Calculated properties

- LaLuAl₂O₆ in I4̄2m, no. 121: CHGNet 0.3.0 (machine-learned potential) unit cell volume (Z = 2) 211.6 Å³
- Rb₂NaIn₃Br₆ in C2/m, no. 12: r2SCAN+rVV10 unit cell volume 845.8 Å³, number of formula units Z 2, volume per atom 35.24 Å³
- Mg₄In₃Al in P4/mmm, no. 123: r²SCAN unit cell volume (8 atoms) 175.7 Å³, volume per atom 21.96 Å³
- SnSi₇ in P3m1, no. 156: GFN1-xTB (tight binding) unit cell volume 184.4 Å³, number of formula units Z 1
- sulphur in Pbam, no. 55: GGA-PBE (remark: doubtful) unit cell volume (4 atoms) 106.7 Å³
- NaCaYTe₃ in P3m1, no. 156: r²SCAN unit cell volume (Z = 1) 194.9 Å³
- LaPd6Pt6 in Immm: r²SCAN unit cell volume 437.8 Å³, number of atoms in the cell 26, volume per atom 16.84 Å³
- GaAlP2 in P3m1: GGA-PBEsol unit cell volume 81.18 Å³, number of formula units Z 1, volume per atom 20.30 Å³
- NiCu₂ in I4/mmm, no. 139: BEEF-vdW unit cell volume (Z = 2) 70.69 Å³, volume per atom 11.78 Å³
- ScInO in R3̄m, no. 166: r2SCAN+D3(BJ) unit cell volume (hexagonal axes, 18 atoms) 312.9 Å³
- TaPd in P4/nmm, no. 129: mBEEF unit cell volume 64.04 Å³, number of atoms in the cell 4
- Co₂GeSi in P2₁, no. 4: GGA-PBEsol unit cell volume 179.6 Å³, number of formula units Z 4
- W₂MoO₉ in Cmmm, no. 65: PET-MAD-S 1.6 (machine-learned potential) unit cell volume (24 atoms) 357.5 Å³, volume per atom 14.89 Å³
- YCuZn₂O₄ in P3̄m1, no. 164: r²SCAN unit cell volume (8 atoms) 107.1 Å³
- Ag₂Zn₂TeO₆ in C2/m, no. 12: r2SCANh unit cell volume (Z = 2) 303.8 Å³
- PdAuCu₆ in Fm3̄m, no. 225: PET-OMAD-S (machine-learned potential) unit cell volume (32 atoms) 399.2 Å³